Computed values

formula & symmetry & method & remark & result \\
\hline
barium iron niobate & Pmm2, #25 & TPSS & not the ground state & net moment 4.14 μB/formula unit \\
MgPdZn & Cmcm, #63 & r²SCAN & - & magnetic moment 0.00 μB per formula unit \\
Fe3PtP4 & Pm, #6 & r²SCAN & - & net moment 0.49 μB per formula unit \\
FeNi & Pm-3m, #221 & PBE & - & total spin moment 3.48 μB per formula unit \\
ScRuB2 & Pnma, #62 & r²SCAN & - & magnetic moment per formula unit 0.00 μB \\
SrAlSiN3 & P21, #4 & r²SCAN & - & net magnetic moment per formula unit 0.00 μB \\
FeCo3 & Cmmm, #65 & PBEsol & another spin order may be lower & net magnetic moment per formula unit 7.38 μB \\
Co2Pt2Ni3 & P-1, #2 & HSE06 & another spin order may be lower & net moment per formula unit 7.45 μB \\
CsTlRuF6 & Imm2, #44 & r²SCAN & - & net moment 0.00 μB/formula unit \\
LaB2N3 & P21, #4 & r²SCAN & - & net moment 0.00 μB/formula unit \\
CaMnTe2 & P-3m1 & r2SCAN+rVV10 & - & magnetic moment 0.00 μB per formula unit \\
Ti13P2S27 & P1, #1 & HSE06+D3 & - & magnetic moment per formula unit 0.00 μB \\
Tl2CS3 & Cmcm & r2SCAN+rVV10 & - & net magnetic moment 0.00 μB per formula unit \\
rutile NiF2 & P42/mnm & HSE06 & not the ground state & magnetic moment 2.00 μB per formula unit \\
Fe5Sb3As & Imm2, #44 & PBEsol & another spin order may be lower & total magnetic moment 7.20 μB/formula unit \\
LaHoO2Te & P4/nmm & r²SCAN & 4f moments left out & magnetic moment 0.00 μB/formula unit \\
Cu2ZnO4 & Fd-3m, #227 & r²SCAN & - & net moment 4.00 μB/formula unit \\
CsTmCdSe3 & Cmcm, #63 & r2SCAN+rVV10 & 4f moments left out & total magnetic moment 0.00 μB/formula unit \\
CoAlF5 & Immm, #71 & r²SCAN & other calculations of this phase find no net moment & total magnetic moment 3.00 μB/formula unit \\
K3Si3N5 & P-1, #2 & HSE06 & - & net moment per formula unit 0.00 μB \\
Hf4C2N & C2/m, #12 & r²SCAN & - & total spin moment 0.00 μB/formula unit \\
antimony trichloride & R3c, #161 & PBE+D3 & - & net magnetic moment 0.00 μB per formula unit \\
LaSbS & Imm2, #44 & r²SCAN & - & total spin moment 0.00 μB/formula unit \\
RaCrN3 & P21/m & r²SCAN & - & total spin moment 1.0 μB/formula unit \\
Sn2SeBr2 & R-3m & HSE06+D3 & - & net moment 0.00 μB/formula unit \\
B2 CoZr & - & PBEsol & not the ground state & net magnetic moment 0.43 μB/formula unit \\
Sr3ZnTa2O9 & P-3m1 & r²SCAN & - & total magnetic moment per formula unit 0.00 μB \\
GaV12O6 & R-3 & PBEsol & - & magnetic moment 0.00 μB/formula unit \\
V5ReN4 & P-6m2, #187 & r²SCAN & - & net magnetic moment 0.00 μB per formula unit \\
Co6PtNi & P-6m2, #187 & r²SCAN & - & total magnetic moment per formula unit 11.98 μB \\
BaSrCr2O4 & P4/mmm, #123 & r²SCAN & - & total magnetic moment per formula unit 0.00 μB \\
BaZnSi & P-6m2, #187 & r²SCAN & - & magnetic moment 0.00 μB per formula unit \\